DFT results

Tl4SiSe4 (C2/c) by r²SCAN+rVV10 => hole effective mass at 4 degrees from the crystallographic c direction 0.94 m0, hole effective mass along [010] 1.1 m0, m_h* (4° from a*) 1.6 m0
HgCs4P2S8 (P-1) by r²SCAN+rVV10 => m_h* at 11° from [110] 1.7 m0, m_h* at 10° from [1−10] 2.7 m0, hole effective mass at 7 degrees from the crystallographic c direction 5.9 m0
ZnPd(NH3)4(C2O4)2·4H2O (I222) by r²SCAN+rVV10 => hole mass along the a-axis 4.9 m0
Na2C3O2 (C2/c) by DFT-r2SCAN => m_h* (3° from a*) 16 m0, hole effective mass at 3 degrees from the crystallographic c direction 21 m0, hole effective mass along [010] 24 m0
KTl2MgF5 (Immm) by DFT-r2SCAN => c-axis hole mass m_h,c 3.0 m0, hole mass along the a-axis 3.8 m0, hole effective mass along [010] 7.0 m0
Ba2GaBiO (P21/m) by r²SCAN+rVV10 => hole effective mass along [010] 0.27 m0, m_h* at 24° from [101] 0.50 m0, m_h* at 2° from [10−1] 2.1 m0
YCsGeCl6 (P312) by r²SCAN+rVV10 => effective mass of holes in the a–b plane 13 m0
CsBa2N15 (Pnma) by DFT-r2SCAN => hole effective mass along [010] 6.8 m0, hole mass along the a-axis 7.4 m0, c-axis hole mass m_h,c 9.9 m0